Calculated properties

## TiCo2Al in P4/mmm
DFT-PBE results
volume of the conventional unit cell (4 atoms): 49.97 Å³

## chalcocyanite (CuSO₄)
revTPSS results
conventional cell volume: 279.6 Å³
number of formula units Z: 4